MACE-MPA-0 (machine-learned potential) run on LuScSi2O7 (C2, no. 5) finished: unit-cell volume = 269.8 Å³, number of formula units Z = 2
DFT (r2SCAN) run on KAgZrSeS2 (P21/m, no. 11) finished: unit-cell volume = 292.3 Å³, number of formula units Z = 2
PET-OMat-S (machine-learned potential) run on AlPS4 (I-4, no. 82) finished: unit-cell volume = 284.2 Å³, number of atoms in the cell = 12, volume per atom = 23.68 Å³
PET-OMAD-S (machine-learned potential) run on TiP (Fm-3m, no. 225) finished: unit-cell volume (Z = 4) = 119.8 Å³
DFT (r2SCAN) run on NiThTe3 (Cmcm, no. 63) finished: unit-cell volume = 530.8 Å³, number of formula units Z = 4, volume per atom = 26.54 Å³
SevenNet-0 (machine-learned potential) run on BaSrTa2O6 (Fm-3m, no. 225) finished: unit-cell volume = 552.8 Å³, number of formula units Z = 4, volume per atom = 13.82 Å³
r2SCAN+U run on Pb3Ni2O4(PO4)2 (C2/m, no. 12) finished: unit-cell volume (Z = 4) = 1001 Å³
MS0 run on MgSiF6 (Fm-3m) finished: unit-cell volume (32 atoms) = 390.4 Å³
r2SCAN+rVV10 run on InTeI (Pmn21, no. 31) finished: unit-cell volume (Z = 2) = 234.8 Å³
DFT (r2SCAN) run on TiNb3 (Cmcm, no. 63) finished: unit-cell volume = 284.2 Å³, number of atoms in the cell = 16, volume per atom = 17.76 Å³
DFT (r2SCAN) run on Hf4Cu4Ge2Si2BiSb3 (Fmm2, no. 42) finished: unit-cell volume = 1189 Å³, number of atoms in the cell = 64, volume per atom = 18.57 Å³
hybrid DFT (HSE06) run on La3Cu2Ga4 (C2/m, no. 12) finished: unit-cell volume = 405.8 Å³, number of formula units Z = 2